Calculated properties

At the SevenNet-0 (machine-learned potential) level, Rh₂Co₃ (R3̄m, rhombohedral) shows a conventional cell volume (hexagonal axes, Z = 3) of 182.7 Å³ and a volume per atom of 12.18 Å³.
At the r2SCAN+rVV10 level, Cs2CdSnSe4 (C2/c) shows a volume of the unit cell of 2265 Å³ and a number of atoms in the cell of 64.